{"compound": "Cs2TiBr6 (cesium hexabromotitanate)", "space_group": "Fm-3m", "method": "an independent-particle absorption spectrum (r²SCAN, shifted to HSE06's gap)", "remark": "by direct transitions alone, 0.17 eV above the indirect gap", "photon energy at which the absorption coefficient reaches 1 μm⁻¹ [eV]": 2.93}
{"compound": "double perovskite InCs2SbCl6", "method": "r²SCAN+rVV10 with independent particles and HSE06's gap, where absorption reaches 1 per μm", "photon energy at which the absorption coefficient reaches 1 μm⁻¹ [eV]": 0.77}
{"compound": "AgMoO6As", "space_group": "Pna21", "method": "r²SCAN with independent particles and HSE06's gap, where absorption reaches 1 per μm", "photon energy at which the absorption coefficient reaches 1 μm⁻¹ [eV]": 3.47}
{"compound": "CsBr2Cl (cesium dibromochloride)", "space_group": "P2/m", "system": "gap: HSE06, wavelength: 589, thickness: 500", "method": "r²SCAN+rVV10 with independent particles and HSE06's gap, where absorption reaches 1 per μm", "remark": "by direct transitions alone, 0.22 eV above the indirect gap", "photon energy at which the absorption coefficient reaches 1 μm⁻¹ [eV]": 3.32}